Simulation summary

[r²SCAN+rVV10] Mg3Si2O5(OH)4 in P63cm: vibrational entropy at 50 K = 7 J/(mol K), vibrational entropy at 100 K = 34 J/(mol K), vibrational entropy at 200 K = 122 J/(mol K), vibrational entropy at 298 K = 214 J/(mol K), vibrational entropy at 600 K = 439 J/(mol K), vibrational entropy at 1000 K = 635 J/(mol K) [expt.: Mg3Si2O5(OH)4 (chrysotile, antigorite): standard entropy 221.3 J/(mol K) (298.15 K)]
[r²SCAN] LaCu₂F₆ (lanthanum copper fluoride) in C2/m: vibrational entropy at 50 K = 33.3 J/(mol K), vibrational entropy at 100 K = 93.6 J/(mol K), vibrational entropy at 200 K = 200.7 J/(mol K), vibrational entropy at 298 K = 277.2 J/(mol K), vibrational entropy at 600 K = 425.7 J/(mol K), vibrational entropy at 1000 K = 539.1 J/(mol K)
[r²SCAN+U] Ba₂InMoO₆ (barium indium molybdenum oxide) in I4/mmm: vibrational entropy at 50 K = 20 J/(mol K), vibrational entropy at 100 K = 73 J/(mol K), vibrational entropy at 200 K = 173 J/(mol K), vibrational entropy at 298 K = 250 J/(mol K), vibrational entropy at 600 K = 407 J/(mol K), vibrational entropy at 1000 K = 530 J/(mol K)
[r²SCAN] stannite Cu₂ZnSiS₄: vibrational entropy at 50 K = 23.2 J/(mol K), vibrational entropy at 100 K = 70.4 J/(mol K), vibrational entropy at 200 K = 157.6 J/(mol K), vibrational entropy at 298 K = 223.2 J/(mol K), vibrational entropy at 600 K = 352.8 J/(mol K), vibrational entropy at 1000 K = 452.8 J/(mol K)
[r²SCAN+rVV10] Sr₂ZnSbP in Cmc2₁: vibrational entropy at 50 K = 27.0 J/(mol K), vibrational entropy at 100 K = 76.5 J/(mol K), vibrational entropy at 200 K = 148.0 J/(mol K), vibrational entropy at 298 K = 194.5 J/(mol K), vibrational entropy at 600 K = 279.5 J/(mol K), vibrational entropy at 1000 K = 343.0 J/(mol K)
[r²SCAN] Na2CeCdO4 in P2/m: vibrational entropy at 50 K = 15.2 J/(mol K), vibrational entropy at 100 K = 56.8 J/(mol K), vibrational entropy at 200 K = 140.8 J/(mol K), vibrational entropy at 298 K = 206.4 J/(mol K), vibrational entropy at 600 K = 336.0 J/(mol K), vibrational entropy at 1000 K = 435.2 J/(mol K)
[r²SCAN+rVV10] CaY2Te2Se2 in P2/m: vibrational entropy at 50 K = 36.4 J/(mol K), vibrational entropy at 100 K = 106.4 J/(mol K), vibrational entropy at 200 K = 209.3 J/(mol K), vibrational entropy at 298 K = 275.1 J/(mol K), vibrational entropy at 600 K = 394.8 J/(mol K), vibrational entropy at 1000 K = 483.0 J/(mol K)
[r²SCAN] ErBi₂O₄Cl in P4/mmm: vibrational entropy at 50 K = 24.0 J/(mol K), vibrational entropy at 100 K = 72.8 J/(mol K), vibrational entropy at 200 K = 155.2 J/(mol K), vibrational entropy at 298 K = 218.4 J/(mol K), vibrational entropy at 600 K = 345.6 J/(mol K), vibrational entropy at 1000 K = 444.8 J/(mol K)
[r²SCAN] half-Heusler YPtSb: vibrational entropy at 50 K = 15.0 J/(mol K), vibrational entropy at 100 K = 45.0 J/(mol K), vibrational entropy at 200 K = 89.1 J/(mol K), vibrational entropy at 298 K = 117.3 J/(mol K), vibrational entropy at 600 K = 168.6 J/(mol K), vibrational entropy at 1000 K = 206.7 J/(mol K)
[r²SCAN] Ba(IO₃)₂ in C2/c: vibrational entropy at 50 K = 32.4 J/(mol K), vibrational entropy at 100 K = 87.3 J/(mol K), vibrational entropy at 200 K = 176.4 J/(mol K), vibrational entropy at 298 K = 242.1 J/(mol K), vibrational entropy at 600 K = 378.0 J/(mol K), vibrational entropy at 1000 K = 486.9 J/(mol K) [expt.: standard entropy 249 J/(mol K) (298 K)]
[r²SCAN+rVV10] YPaS₄ (yttrium protactinium sulfide) in C2/m: vibrational entropy at 50 K = 23.4 J/(mol K), vibrational entropy at 100 K = 62.4 J/(mol K), vibrational entropy at 200 K = 135.0 J/(mol K), vibrational entropy at 298 K = 187.2 J/(mol K), vibrational entropy at 600 K = 286.8 J/(mol K), vibrational entropy at 1000 K = 362.4 J/(mol K)
[r²SCAN+U] Li₃Ni₂SbO₆ in C2/m: vibrational entropy at 50 K = 7 J/(mol K), vibrational entropy at 100 K = 36 J/(mol K), vibrational entropy at 200 K = 125 J/(mol K), vibrational entropy at 298 K = 206 J/(mol K), vibrational entropy at 600 K = 388 J/(mol K), vibrational entropy at 1000 K = 534 J/(mol K)